First-principles data

Crystal & Space group & Method & Result \\
\hline
orthorhombic Ti5Ge & Cmmm & r²SCAN & unit-cell volume (12 atoms) 197.3 Å³ \\
tetragonal K3Ta2NbO9 & P4/mmm & r²SCAN & volume of the conventional unit cell 190.9 Å³; number of formula units Z 1 \\